Computed values

Calculations on the Se$_{\mathrm{i}}$ defect in HgBeSe$_2$ (I$\bar{4}$2d) (growth conditions most conducive to defect formation) with r2SCAN with HSE06 band edges yield an E$_{form}$ (E$_F$ at midgap) of 2.29 eV. Calculations on the V$_{\mathrm{Hf}}$ defect in Er$_2$HfS$_5$ (Pnma) (growth conditions most conducive to defect formation) with r2SCAN with HSE06 band edges (remark: further charges may be stable) yield an E$_{form}$ (E$_F$ at midgap) of 2.92 eV. Calculations on V on Cu's site in AgCuCdSiS4 (I-4) (in the growth that favours it most) with r2SCAN with HSE06 band edges yield an E$_{form}$ (E$_F$ at midgap) of 1.86 eV. With r2SCAN+rVV10 with HSE06 band edges, we obtain for the O$_{\mathrm{Se}}$ defect in GaSe$_2$ (P1) (at (0.84, 0.42, 0.97) on Wyckoff site 1a, growth optimized to form this defect) an E$_{form}$ (E$_F$ at midgap) of 1.04 eV. Calculations on the V$_{\mathrm{Cd}}$ defect in Ag$_2$Cd$_3$P$_{10}$ (R3m) (growth conditions most conducive to defect formation) with r2SCAN with HSE06 band edges (remark: further charges may be stable) yield an E$_{form}$ (E$_F$ at midgap) of 1.53 eV. With r2SCAN with HSE06 band edges, we obtain for interstitial H in Mg3Al2Si3O12 (Ia-3d) (in the growth that favours it most) an E$_{form}$ (E$_F$ at midgap) of 1.57 eV. With r2SCAN+rVV10 with HSE06 band edges, we obtain for the In$_{\mathrm{Cd}}$ defect in Cu$_2$CdSiTe$_2$Se$_2$ (Fmm2) (growth conditions most conducive to defect formation) an E$_{form}$ (E$_F$ at midgap) of 0.58 eV. Calculations on the V$_{\mathrm{H}}$ defect in C$_{17}$H$_{17}$ClN$_2$O$_3$ (P$\bar{1}$) (2i site, fractional coordinates 0.14, 0.57, 0.31, in equilibrium with the competing phases the host would decompose into) with r2SCAN+rVV10 with HSE06 band edges (remark: further charges may be stable) yield an E$_{form}$ (E$_F$ at midgap) of 1.29 eV. With r2SCAN with HSE06 band edges, we obtain for Sc vacancy in Sc6WO12 (R-3) (in the growth that favours it most) an E$_{form}$ (E$_F$ at midgap) of 3.04 eV. With r2SCAN+rVV10 with HSE06 band edges, we obtain for the F$_{\mathrm{O}}$ defect in TiSnO$_3$ (P2$_1$/m) (Wyck. 2e, frac. coords 0.81 0.25 0.33, defect's lowest-energy growth limit) an E$_{form}$ (E$_F$ at midgap) of 0.17 eV. Calculations on the Zn$_{\mathrm{Hg}}$ defect in ordered Hg$_{0.5}$Zn$_{0.5}$S (Pmn2$_1$) (growth conditions most conducive to defect formation) with r2SCAN with HSE06 band edges yield an E$_{form}$ (E$_F$ at midgap) of -0.08 eV. With r2SCAN with HSE06 band edges, we obtain for the Sr$_{\mathrm{i}}$ defect in Sr$_2$O(CN$_2$) (R$\bar{3}$m) (growth conditions most conducive to defect formation) (remark: further charges may be stable) an E$_{form}$ (E$_F$ at midgap) of 1.59 eV. With r2SCAN with HSE06 band edges, we obtain for the Zr$_{\mathrm{Sc}}$ defect in double perovskite Ba$_2$ScTaO$_6$ (Fm$\bar{3}$m) (growth conditions most conducive to defect formation) (remark: further charges may be stable) an E$_{form}$ (E$_F$ at midgap) of -1.91 eV. Calculations on the Mg$_{\mathrm{Al}}$ defect in AgAlO$_2$ (Pna2$_1$) (equilibrated with the crystal's decomposition phases) with r2SCAN with HSE06 band edges (remark: further charges may be stable) yield an E$_{form}$ (E$_F$ at midgap) of 1.48 eV. With r2SCAN with HSE06 band edges, we obtain for the Zn$_{\mathrm{i}}$ defect in Rb$_2$ZnH$_4$ (Pnma) (equilibrated with the crystal's decomposition phases) an E$_{form}$ (E$_F$ at midgap) of 2.72 eV. Calculations on the Al$_{\mathrm{Si}}$ defect in Ba$_2$Si$_3$O$_8$ (P2$_1$) (at (0.47, 0.53, 0.81) on Wyckoff site 2a, growth optimized to form this defect) with r2SCAN with HSE06 band edges yield an E$_{form}$ (E$_F$ at midgap) of 0.32 eV.